We ran r²SCAN+rVV10 on CdCl6TbTl (P-31c, no. 163) (remark: 4f levels left out) and found that its E_above_hull is 44 meV/atom, its volumetric mass density is 4.19 g/cm³ and its DFT+SOC formation energy is -1.915 eV atom⁻¹.